Computed values

Formula  Space group  Functional  Remark  Result
Zr3Ga3Al  C2/m  r2SCAN meta-GGA  -  elastic constant (C11) 243 GPa; elastic constant (C12) 76.3 GPa; elastic constant (C13) 50.7 GPa; elastic constant (C22) 187 GPa; elastic constant (C23) 96.1 GPa; elastic constant (C33) 208 GPa
ordered RhGe0.75Si0.25  Pm  r2SCAN meta-GGA  -  elastic constant (C44) 92.1 GPa; elastic constant (C55) 92.7 GPa; elastic constant (C66) 94.8 GPa; elastic constant (C15) 4.0 GPa; elastic constant (C25) -0.4 GPa; elastic constant (C35) -2.9 GPa
LuRu3O9  P21/m  r2SCAN meta-GGA  -  elastic constant (C46) 1.6 GPa
Y3RuN  Cmcm  r2SCAN meta-GGA  -  elastic constant (C44) 18.2 GPa; elastic constant (C55) 52.5 GPa; elastic constant (C66) 43.0 GPa
Ag2Zn3  C2/m  r2SCAN meta-GGA  -  elastic constant (C46) 2.5 GPa
Pb5ZrTi4O15  Cmm2  r2SCAN meta-GGA  -  elastic constant (C11) 260 GPa; elastic constant (C12) 66.0 GPa; elastic constant (C13) 73.7 GPa; elastic constant (C22) 262 GPa; elastic constant (C23) 73.7 GPa; elastic constant (C33) 57.9 GPa
sodium iron trifluoride (NaFeF3)  Cmcm  r2SCAN+U  -  elastic constant (C44) 20.6 GPa; elastic constant (C55) 16.9 GPa; elastic constant (C66) 33.6 GPa
La2Pd3ZnAl4  P-4m2  r2SCAN meta-GGA  -  elastic constant (C11) 139 GPa; elastic constant (C12) 61.2 GPa; elastic constant (C13) 87.8 GPa; elastic constant (C33) 119 GPa; elastic constant (C44) 28.3 GPa; elastic constant (C66) 7.8 GPa
La4PtZn3  P4/mmm  r2SCAN meta-GGA  -  elastic constant (C11) 86.5 GPa; elastic constant (C12) 44.5 GPa; elastic constant (C13) 43.1 GPa; elastic constant (C33) 79.5 GPa; elastic constant (C44) 17.9 GPa; elastic constant (C66) 30.5 GPa
CuInGa5  P4/mmm  r2SCAN meta-GGA  elastically unstable  elastic constant (C11) 95.0 GPa; elastic constant (C12) 39.9 GPa; elastic constant (C13) 47.0 GPa; elastic constant (C33) 84.3 GPa; elastic constant (C44) -16.9 GPa; elastic constant (C66) 18.6 GPa
TiVSe3  R-3  r2SCAN meta-GGA  -  elastic constant (C15) -4.8 GPa
aluminum monoxycarbide (Al2CO)  I-42d  r2SCAN meta-GGA  -  elastic constant (C11) 213 GPa; elastic constant (C12) 151 GPa; elastic constant (C13) 123 GPa; elastic constant (C33) 282 GPa; elastic constant (C44) 134 GPa; elastic constant (C66) 149 GPa
Ca4Au5Si3  Cm  r2SCAN meta-GGA  -  elastic constant (C46) -5.3 GPa
Sr3BCNCl2  Pnma  r2SCAN meta-GGA  -  elastic constant (C44) 1.5 GPa; elastic constant (C55) 16.4 GPa; elastic constant (C66) 27.5 GPa
Pd3ZnSb8  R-3  r2SCAN meta-GGA  -  elastic constant (C15) -2.9 GPa
MgAg12In3  P4/mmm  r2SCAN meta-GGA  -  elastic constant (C11) 106 GPa; elastic constant (C12) 83.8 GPa; elastic constant (C13) 85.6 GPa; elastic constant (C33) 102 GPa; elastic constant (C44) 45.2 GPa; elastic constant (C66) 38.7 GPa